r2SCAN+U shifted to the HSE06 gap predicts that orthorhombic MnInZrF₇ (space group Cmcm) has a long-wavelength index of refraction of 1.67, an electronic dielectric constant of 2.78, an index of refraction at 589 nm of 1.70, an optical birefringence (λ → ∞) of 0.015, a double refraction for 589 nm light of 0.018 and an Abbe number (ν_d) of 31.
r2SCAN shifted to the HSE06 gap predicts that KAg(SO4)2 (space group P-1) has a long-wavelength index of refraction of 2.17, an electronic dielectric constant of 4.70, an index of refraction at 589 nm of 3.05, an optical birefringence (λ → ∞) of 0.865, a double refraction for 589 nm light of 2.278 and an optical absorption edge at 1 μm⁻¹ (direct transitions only) of 2.18 eV.
r²SCAN predicts that triclinic ordered Hf₀.₅Ti₀.₅O₂ (space group P1̄) (T = 300 K) has a median free path of the heat carriers of 25 nm, a κ-weighted median phonon speed of 3.0 km s⁻¹ and a median relaxation time of heat-carrying phonons of 7.1 ps.
r²SCAN gives monoclinic LiY₂AgSe₄ (space group P2/m) a distance to the convex hull of 22 meV/atom, an atomisation energy per atom of 4.53 eV/atom and a mass density of 5.31 g/cm³.
r2SCAN+U and HSE06 gives orthorhombic Mg₂CoV₂O₈ (space group Cmce) an electronic dielectric constant of 3.87, an ionic dielectric constant of 5.39, a n of 1.97, an optical anisotropy Δn of 0.098, a normal-incidence reflectance below the band gap of 0.106 and an α_e of 16.7 Å³ per formula unit.
RPA+ on r2SCAN's orbitals gives interstitial Ga diffusion in monoclinic ZrO₂ (charge state +1) (remark: this method missed its lab check) a migration energy along the [1 0 1] direction of 2.73 eV.
r²SCAN predicts that monoclinic NbIn (space group P2₁/m) has a L* (CIELAB colour) of 77, an a* of 0.00, a CIELAB b* of 1 and a C* of 1.
r2SCAN with HSE06 band edges predicts that MoNi on a SiO₂ substrate (remark: a learned potential made the glass; doubtful) has a hole injection barrier of 5.00 eV.
HSE predicts that monoclinic Rb₂CoPt₂S₄ (space group C2/m) has a computed bandgap of 2.01 eV.
r2SCAN+DMFT at 600 K with a fixed double counting, paramagnetic predicts that V3GaC (space group Cmcm) has a DMFT bandgap E_g in the PM phase of 0.0 eV, a DMFT mass renormalization of 1.24, a γ per formula unit (DMFT) of 7.1 mJ/(mol K²), an instantaneous local moment (DFT+DMFT) of 1.8 Bohr magnetons and a DMFT persistent local moment of 0.12 Bohr magnetons.
r2SCAN+U predicts that triclinic Ni₂HTeO₆ (space group P1) has a nearest-neighbour H–O distance of 0.98 angstrom, a nearest-neighbour Te–O distance of 1.87 angstrom and a nearest-neighbour Ni–O distance of 1.89 angstrom.
r²SCAN gives rhombohedral Ag₆ZnF₁₂ (space group R3̄) an average Bader charge of Ag of 1.13 e, an average Bader charge of Zn of 1.55 e and an average Bader charge of F of -0.69 e.
r²SCAN gives triclinic AgGa₆Sn (space group P1̄) a Sn 5s PDOS per atom integrated over occupied states of 1.4, a normalized first moment of the occupied Sn 5s projected density of states about E_F of -6.64 eV, a Sn 5p PDOS per atom integrated over occupied states of 2.2 and a normalized first moment of the occupied Sn 5p projected density of states about E_F of -3.56 eV.
r²SCAN predicts that trigonal CaMgPt₂Ge₂ (space group P3̄m1) has a ρλ product along the least favorable axis of 29.7 ×10⁻¹⁶ Ω m².
r²SCAN gives CmZnPO (space group R-3m) a ⟨q_Bader⟩(Cm) of 1.96 e, an average Bader charge of Zn of 0.65 e, an average Bader charge of P of -1.26 e and an average Bader charge of O of -1.35 e.
r2SCAN with HSE06 band edges gives Y vacancy in Y6WO12 (space group R-3) an unpaired electron number in the q = +3 state of 0.00, an unpaired electron number in the q = +1 state of 0.00, an unpaired electron number in the q = -2 state of 1 and an unpaired electron number in the q = -3 state of 0.00.
WC predicts that triclinic ordered CdGe₀.₅Si₀.₅As₁.₅P₀.₅ (space group P1) (remark: doubtful: it includes the strain energy of another functional's geometry) has an energy relative to the composition-weighted average of Cd₂GeSiP₄ and Cd₂GeSiAs₄ in their I4̄ forms of 2.612 meV/atom.
r²SCAN gives monoclinic ordered Sn₀.₅Ge₀.₅F₃ (space group C2/m) a Ge 4p PDOS per atom integrated over occupied states of 0.7, a germanium 4p band centre (filled states only, valence band top at zero) of -5.34 eV, a F 2p PDOS per atom integrated over occupied states of 5.6 and a fluorine 2p band centre (filled states only, valence band top at zero) of -3.34 eV.
PET-OMat-S (machine-learned potential) predicts that BaIr2Sb2 (space group I4/mmm) has an atomic volume of 25.7 Å³ per atom.
HSE gives monoclinic SrCrF₅ (space group P2₁/c) a computed direct band gap of 5.14 eV.
r²SCAN predicts that the (100) surface of monoclinic Ca₅Zn₄ (space group C2/m) (top layer Ca, then Ca and Zn) has a change in distance of the outermost Ca atoms from the slab midplane on relaxation of -0.12 angstrom.
GGA-PBEsol predicts that MgSc2Al (space group Fm-3m) (remark: without LO-TO splitting) has a top zone-centre optical mode of 285 cm⁻¹.
r²SCAN gives NaHg2O2I (space group P6222) a stiffness coefficient c11 of 88.8 GPa, a stiffness coefficient c12 of 49.6 GPa, a stiffness coefficient c13 of 13.9 GPa, a stiffness coefficient c33 of 46.7 GPa and a stiffness coefficient c44 of 4.7 GPa.
r2SCAN+rVV10 predicts that C2H5AgN2O5 (space group P21) has a m* of holes at 2° from the a-axis of 1.2 m0 and a m* of holes at 2° from the normal to (001) of 9.0 m0.
r2SCAN shifted to the HSE06 gap predicts that trigonal SrNpZrO₆ (space group P3̄1c) has a long-wavelength index of refraction of 1.96, an electronic dielectric constant of 3.84, an index of refraction at 589 nm of 2.00, an optical birefringence (λ → ∞) of 0.187, a double refraction for 589 nm light of 0.205 and an Abbe number (ν_d) of 31.
OFR2 predicts that InGa4P2As3 (space group Imm2) has an electron effective mass of 0.06 m0.
r²SCAN gives NaFe₄Sb₁₂ skutterudite a max. NQR freq. (Sb) of 68.9 MHz.
r2SCAN+U+rVV10 gives trigonal KUVCl₆ (space group P3̄1c) an unsigned quadrupole coupling constant (QCC) of V of 0.318 MHz, a max. NQR freq. (V) of 0.068 MHz, an EFG tensor eigenvalue V_zz for Cl of -4.90 ×10²¹ V/m², a chlorine electric field gradient (EFG) asymmetry parameter of 0.89, an unsigned quadrupole coupling constant (QCC) of Cl of 9.68 MHz and a max. NQR freq. (Cl) of 5.44 MHz.
AM05 gives Ba (space group Im-3m) a polycrystalline shear modulus G of 5.85 GPa, an E_iso of 14.3 GPa, a ν (polycrystalline) of 0.224, an elastic tensor component C11 of 11.7 GPa, an elastic tensor component C12 of 7.1 GPa and an elastic tensor component C13 of 7.1 GPa. When it is measured, the shear modulus is 4.86 GPa, the Young's modulus is 13 GPa (bcc), the Poisson's ratio is 0.28 (A2, 298 K), the C11 is 12.6 GPa (single crystal) and the C12 is 8 GPa (single crystal).
r²SCAN predicts that orthorhombic Sc₂Te (space group Pnma) has a heat of formation of -0.92 eV/atom.
r2SCAN+rVV10 predicts that the (112̄) surface of monoclinic AgCd₂InS₄ (space group Cm) has a surface energy σ of 0.58 J/m^2.
r2SCAN with HSE06 band edges gives an O vacancy defect in monoclinic ZrSi₂O₆ (space group C2/c) (at (0.14, 0.5, 0.96), Wyckoff 8f) (remark: further charges may be stable) an E_ZPL (hole capture, initial charge -1) of 6.25 eV, a lattice reorganization energy λ (h⁺ capture, initial q = -1) of 1.32 eV, a mean phonon energy of the q → q + 1 hole-capture transition with q = -1 of 71 meV, a lower bound on the Huang–Rhys factor S for hole capture in charge state -1 of 18.5, a classical nonradiative hole-trapping barrier (defect charge -1 before capture) of 4.62 eV and an emission peak energy for radiative hole capture in charge state -1 of 4.93 eV.